{"formula": "stannic sulfide", "case": "isolated sheet, double layer, interlayer rotation 180°, S–S eclipsed across the interface", "xc": "DFT-LDA", "electron affinity (EA) [eV]": 5.51}
{"formula": "MgCdS2", "sg": "P3m1", "xc": "GLLB-SC", "calculated minimum direct energy gap [eV]": 3.689}
{"formula": "KNaMn₂O₄ (potassium sodium manganese oxide)", "sg": "Pmmn", "case": "double counting: following, kelvin: 600", "xc": "PBEsol+DMFT at 600 K, paramagnetic", "band gap of the paramagnetic state from DMFT [eV]": 2.1, "largest long-lived local moment along one axis in paramagnetic DMFT [Bohr magnetons]": 3.9, "largest equal-time local moment ⟨m_z²⟩^(1/2) from dynamical mean-field theory (DMFT) [Bohr magnetons]": 3.99}
{"formula": "elpasolite cesium sodium lanthanum bromide", "xc": "DFT (PBEsol)", "formation energy per atom [eV/atom]": -1.85}
{"formula": "BiAuTe₂ (bismuth gold telluride)", "sg": "Pnma", "xc": "HSE06 hybrid DFT", "calculated Eg (direct) [eV]": 1.22}
{"formula": "CoBe₂B₂ (cobalt beryllium boride)", "sg": "Immm", "xc": "r2SCAN meta-GGA", "crystallographic density Dx [g/cc]": 4.42, "E_coh [eV/atom]": 4.95, "D(EF) [per eV per atom]": 0.23}
{"formula": "Co9S8", "sg": "Fm-3m", "xc": "WC", "DOS within ~0.4 eV of EF [states/eV per atom]": 0.413}
{"formula": "Ti₃ZnC (titanium zinc carbide)", "sg": "Pm3̄m", "xc": "r2SCAN meta-GGA", "formation energy per atom [eV/atom]": -0.56}